formula & symmetry & case & theory & result \\
\hline
KCuH3 & I4/mmm, No. 139 & - & GW (G₀W₀@r2SCAN) & calculated E_gap 1.06 eV \\
LiAmF4 & I41/a, No. 88 & - & r2SCAN & modulus of the Am atomic spin moment with SO coupling 5.30 Bohr magnetons \\
Sc3AgIn2 & P4/mmm & - & r2SCAN & intraband plasma frequency 2.86 eV; √⟨v_F²⟩ 3.69 ×10⁵ m/s; resistivity–mean free path product (ρλ) 24.7 ×10⁻¹⁶ Ω m²; minimum plasma energy ħω_p 2.07 eV; largest principal plasma frequency 3.18 eV; ρ × λ (best axis) 20.5 ×10⁻¹⁶ Ω m² \\
SrGeO3 & P212121, No. 19 & at 300 K & r2SCAN & κL along a in a single 100 nm grain 1.8 W m-1 K-1; grain-interior phonon thermal conductivity parallel to b at 100 nm grain size 1.6 W m-1 K-1; lattice contribution to the thermal conductivity along c within one grain of size 100 nm 1.1 W m-1 K-1 \\
K2U3O8(TeO3)2 & P-1, No. 2 & - & r2SCAN & εs 15.5 \\
MoRe4C3 & P-6m2, No. 187 & - & r2SCAN & density ρ 16.22 g/cm^3; E_hull (compound itself excluded from the hull) 3 meV atom⁻¹; atomization energy per atom 7.43 eV per atom; electronic density of states at the Fermi level N(EF) 0.23 per eV per atom \\
Ga2Al2BP5 & R3m, No. 160 & - & GFN1-xTB (tight binding) & bulk elastic modulus 81 GPa \\
Ba2IrGa7 & P-4m2, No. 115 & - & r2SCAN & Vzz(Ba) 0.68 ×10²¹ V/m²; Ba quadrupolar coupling magnitude 3.87 MHz; highest nuclear quadrupole resonance frequency of barium 1.94 MHz \\